When LaRuGe₂ (R3̄m) is calculated with PET-OMat-S (machine-learned potential), the unit-cell volume (hexagonal axes) is 247.7 Å³, the number of formula units Z is 3 and the volume per atom is 20.64 Å³.
When ScMgPd4In2 (R-3m) is calculated with r2SCAN, the unit-cell volume (hexagonal axes) is 409.0 Å³ and the number of formula units Z is 3.
When Mg₂AgGe₂ (P4/mbm) is calculated with r2SCAN, the unit-cell volume is 191.2 Å³, the number of formula units Z is 2 and the volume per atom is 19.12 Å³.
We ran r2SCAN on Pr₂Mn₃CoGe₄ (P4̄m2) and found that its unit-cell volume is 185.7 Å³ and its number of formula units Z is 1.
We ran PBEsol on 3C-Ag and found that its unit-cell volume (4 atoms) is 66.43 Å³.
When Y3O2 (P-3m1) is calculated with r2SCAN, the unit-cell volume is 414.6 Å³ and the number of formula units Z is 4.
We ran PET-OMAD-S (machine-learned potential) on Ag₃Sb (P6̄m2) and found that its unit-cell volume is 76.82 Å³ and its number of atoms in the cell is 4.
When Sr₂HfSnO₆ (P4/mmm) is calculated with PBEsol, the unit-cell volume is 135.8 Å³ and the number of formula units Z is 1.
We ran PBEsol on SbNbTe₄ (Cmmm) and found that its unit-cell volume is 389.7 Å³ and its number of atoms in the cell is 12.
We ran r2SCAN on rock-salt ScAs and found that its unit-cell volume is 164.1 Å³ and its number of atoms in the cell is 8.
We ran r2SCAN on Eu6Cu22Cd (Fm-3m) and found that its unit-cell volume is 1888 Å³ and its number of formula units Z is 4.
We ran PBEsol on Sr₄Se₃Te (Pmmm) and found that its unit-cell volume is 250.7 Å³, its number of formula units Z is 1 and its volume per atom is 31.34 Å³.
When RbPtTl₄Te₂ (P4/mmm) is calculated with r2SCAN+rVV10, the unit-cell volume is 259.3 Å³, the number of formula units Z is 1 and the volume per atom is 32.41 Å³.
When Ta₂Nb₂PbSe (Pmma) is calculated with r2SCAN, the unit-cell volume is 244.8 Å³ and the number of atoms in the cell is 12.
When Ni₃Fe₂Co₃ (Pm) is calculated with SevenNet-l3i5 (machine-learned potential), the unit-cell volume (Z = 1) is 84.79 Å³.
When WTi₃Si₂Ta₂ (Pm) is calculated with PBEsol, the unit-cell volume (Z = 1) is 125.0 Å³.